Simulation summary

Task: estimate the r2SCAN result for Al4CON2 (I-42m).
Answer: unit cell volume (Z = 2) 172.8 Å³

Q: What does HSE06 give for SrLaZrTaO4N2 (P21)?
A: The cell volume (Z = 2) is 271.0 Å³.